Calculated properties

crystal & symmetry & case & observed & method & remark & result \\
\hline
ReCs₂I₂Cl₄ & I4/mmm & - & - & r2SCAN+rVV10 & - & E above hull 15 meV atom⁻¹; E_coh per atom 3.40 eV/atom; ρ 4.69 g/cm3; spin-orbit-corrected formation energy per atom -1.418 eV/atom \\
Fe₃Na₂F₈ & C2/m & - & - & r2SCAN+U shifted to the HSE06 gap & - & RI (long-wavelength limit) 1.45; ε∞ 2.09; refractive index at 589 nm 1.46; birefringence Δn at long wavelengths 0.021; Δn(589 nm) 0.024; Abbe number 59 \\
Zn4Se3S & R3m & - & - & r2SCAN & - & highest linear electro-optical (Pockels) coefficient 2.65 pm/V; maximum electro-optic figure of merit n³r 40.4 pm/V; maximum electro-optic figure of merit n³r/ε (ε along the field) 4.38 pm/V \\
Ga₃Al₃P₂Bi₄ & P3m1 & - & - & optPBE-vdW & - & enthalpy of formation -0.06 eV/atom \\
Al3Sc(111) on LiGaO2(010) (β-NaFeO2 structure) & - & - & - & r2SCAN+rVV10 & this method failed its lab check & separation work 1.72 J/m2; work of adhesion (capped at twice the metal surface energy) 1.72 J/m2; Young's contact angle 82 ° \\
Ga₂Co₂Ba & Fddd & - & - & r2SCAN & - & worst-axis ρ0λ 487 ×10⁻¹⁶ Ω m² \\
RhPd₅V₂ & I4/mmm & - & - & LDA & doubtful: it includes the strain energy of another functional's geometry & enthalpy of formation -0.21 eV/atom \\
AuFe₃ & P4/mmm & - & - & PBEsol+DMFT at 600 K with a fixed double counting & - & magnetic-ion contribution to the states at the poorer edge of the DMFT gap (0 if there is no gap or a wide band sets it) 0.00 % \\
orthorhombic perovskite strontium zirconium oxide & Pnma & - & formation enthalpy = -1767.3 kJ/mol (298 K) & rSCAN & doubtful: it includes the strain energy of another functional's geometry & enthalpy of formation -3.65 eV/atom \\
Sc2NiAl8 & P4/mmm & - & - & r2SCAN & - & elastic shear modulus 78.0 GPa; Young's modulus E 186 GPa; Poisson coefficient 0.19; ρ 3.35 g/cm3; B 101 GPa; universal elastic anisotropy (AU) 0.04 \\
Sn₄SrSe₅ & Immm & - & - & LDA & doubtful: it includes the strain energy of another functional's geometry & enthalpy of formation -0.74 eV/atom \\
FeAs₄ & C222₁ & arsenic monovacancy, growth environment most conducive to this defect, lattice site 8c (0.22, 0.48, 0.7) & - & r2SCAN with HSE06 band edges & - & formation energy in the -1 charge state with the Fermi level at the valence band maximum 2.48 eV; formation energy in the -2 charge state with the Fermi level at the valence band maximum 3.55 eV \\